Within DFT-LDA, C2H6N4Se2 [P21/c] (at 3 GPa) is found to have an average electron effective mass of 2.35 m0. Ba4Mn3O7(BO3) [Amm2] (at 300 K) was studied in r2SCAN+U, where its lattice thermal conductivity equals 1.7 W/(m K), its isotopically pure lattice thermal conductivity equals 1.7 W/(m K), its phonon thermal conductivity for a grain size of 100 nm equals 1.6 W/(m K), its lattice heat diffusivity equals 0.72 mm²/s, its volumetric specific heat at constant volume equals 2.35 MJ/(m³ K) and its heat-capacity-weighted anharmonic linewidth (% of frequency) equals 7.5. Within r2SCAN shifted to the HSE06 gap, Ag2PbF4 [I41/amd] is found to have an ordinary refractive index at 589 nm of 1.85 and a RI at 589 nm (along c) of 1.89. C3H12NNaO8P2 [P-1] was studied in r2SCAN+rVV10, where its modulus of rigidity equals 14.4 GPa, its modulus of elasticity equals 37.7 GPa, its Poisson coefficient equals 0.31, its density equals 1.93 g/cc, its K equals 30.2 GPa and its universal elastic anisotropy index equals 1.4. SrMgPd2 [R-3m] was studied in HSE03, where its calculated bandgap equals 0.0 eV. Within r2SCAN+rVV10, InAlNbTe5 [P21] is found to have a density of 5.44 g/cc, an E_compound − E_competing phases of 23 meV atom⁻¹ and an E_coh of 3.69 eV per atom. Within DFT (r2SCAN), a Pr2InGe2(211) slab [P4/mbm] is found to have a vacuum work function of 3.6 eV. CaCdSnF6 [P312] was studied in DFT (r2SCAN), where its volume per atom equals 16 Å3/atom.